Simulation summary

According to r²SCAN, Na5Er4Si4O16F in I-4 has a ratio of bulk modulus to shear modulus of 2.11, a longitudinal sound velocity of 6.03 km s⁻¹, a shear wave velocity of 3.25 km s⁻¹, a mean sound velocity v$_m$ of 3.63 km s⁻¹, a θ$_D$ of 476 K and a κ$_{ph}$,min of 1.4 W m-1 K-1.
At the LDA level, In3Al3N5As in P3m1 (remark: doubtful: it includes the strain energy of another functional's geometry) shows a ΔH$_f$ of -0.69 eV atom⁻¹.
At the HSE06 level, RbPbCu$_2$F$_8$ in No. 82 shows a calculated minimum vertical gap between the valence and conduction bands of 1.20 eV.
At the r2SCAN+rVV10 level, Cmcm BaPdS2(010) on Cm ScAl3N4(010) [wurtzite (11-20)] shows a work of separation of 0.78 J m⁻², a shortest nearest-neighbour distance across the interface of 2.55 Å and an interface dipole Δ of -0.99 eV.
According to r²SCAN, AuZn$_5$ in No. 189 has an atomic volume of 14.5 Å^3/atom.
According to HSE06, Cu vacancy in Y3CuGeS7 in P63 has a transition level (+/-) above E$_v$ of 0.39 eV and a transition level (+/-) below E$_c$ of 2.47 eV.
According to HISS, LaNiZn in No. 129 has an electronic DOS in a window of about ±0.2 eV centered on the Fermi energy of 0.559 states/eV per atom.
At the PET-OMat-S+D3(BJ) (machine-learned potential) level, HfSiO$_4$ in No. 141 (+3% equibiaxial strain in (001), other strain components zero) shows a strain energy E$_s$ of 26.91 meV per atom and a direction-averaged in-plane stress σ$_{ip}$ (positive for tension) of 12.12 GPa.